Crystal; Symmetry; System; Functional; High-frequency dielectric constant used as input to AMSET
Bi2Co3LiSnZr3; P3m1, trigonal; temperature: 900, bands: hse06, carriers: holes, doping: 19; perturbation theory (r2SCAN); 19.1
O2PdZn; P4_2/mmc, tetragonal; temperature: 900, bands: hse06, carriers: electrons, doping: 19; perturbation theory (r2SCAN); 6.4
LiLuSn; F-43m, cubic; temperature: 300, bands: hse06, carriers: holes, doping: 19; perturbation theory (r2SCAN); 11.9
BeTe4Zn3; I-42m, tetragonal; temperature: 900, bands: hse06, carriers: holes, doping: 19; perturbation theory (r2SCAN); 7.6